At the DFT-LDA level, InSc3Ag2 in P4/mmm, #123 shows a unit cell volume (6 atoms) of 116.7 Å³.
According to HSE06+D3(BJ), Hf3ZrS2Se4Te2 in Cm has a unit cell volume of 591.3 Å³ and a number of atoms in the cell of 24.
At the GFN1-xTB (tight binding) level, SnMo3S2Se6 in P-6m2 (remark: doubtful: it relaxed to a cell whose proportions differ from the given one's by over 8%) shows a unit cell volume of 231.0 Å³, a number of atoms in the cell of 12 and a volume per atom of 19.25 Å³.
At the Stillinger-Weber (force field) level, Zn4SSe3 in Pmn21 shows a unit cell volume of 353.5 Å³ and a number of atoms in the cell of 16.